First-principles data

| Formula | Symmetry | Functional | Result |
|---|---|---|---|
| AgInTe2 (silver indium telluride) | P-4m2 | GGA-PBE | unit-cell volume (Z = 1) 141.6 Å³; volume per atom 35.40 Å³ |
| orthorhombic germanium monosulfide | - | PET-OMat (a learned potential that was trained on PBE), at its own relaxed structure and not DFT's | volume of the conventional unit cell 178.2 Å³; number of formula units Z 4; volume per atom 22.27 Å³ |
| Au2In | P63/mmc | PET-MAD-S 1.6 (machine-learned potential) | cell volume V (Z = 2) 114.5 Å³ |
| Ti3IrPd2Ge2Si | Amm2 | MS-B86bl | unit cell volume 271.3 Å³; number of atoms in the cell 18 |
| Co2CuAl2 | P3m1 | GGA-PBEsol | cell volume (5 atoms) 64.23 Å³; volume per atom 12.85 Å³ |
| TlSO3F | Pnma | HSE06 hybrid DFT | unit cell volume (24 atoms) 421.9 Å³ |
| GaAlP2 | F-43m | GGA-PBE | unit-cell volume 1335 Å³; number of atoms in the cell 64; volume per atom 20.86 Å³ |
| TiZnBi | I4/mmm | PET-OMat-S (machine-learned potential) | unit cell volume 252.9 Å³; number of atoms in the cell 12 |
| Ni2BiSbAsP | P21 | r2SCAN meta-GGA | unit cell volume (Z = 2) 216.4 Å³ |
| cesium silver indium chloride double perovskite | Fm-3m | r2SCAN meta-GGA | unit-cell volume 1162 Å³; number of atoms in the cell 40; volume per atom 29.04 Å³ |
| BaPbHf2O6 | Cm | GGA-PBEsol | cell volume (Z = 2) 311.7 Å³ |
| Ti3TaN2 | P21/m | r2SCAN meta-GGA | cell volume V 149.9 Å³; number of formula units Z 2 |